{"compound": "HfBa2O4", "space_group": "Pbam", "system": "holes", "method": "HSE06 + spin-orbit coupling", "Seebeck coefficient at 600 K and a carrier concentration of 1e+18 cm⁻³ [μV K⁻¹]": 785, "Seebeck coefficient at 600 K and a carrier concentration of 1e+19 cm⁻³ [μV K⁻¹]": 586, "Seebeck coefficient at 600 K and a carrier concentration of 1e+20 cm⁻³ [μV K⁻¹]": 389, "Seebeck coefficient at 600 K and a carrier concentration of 1e+21 cm⁻³ [μV K⁻¹]": 197}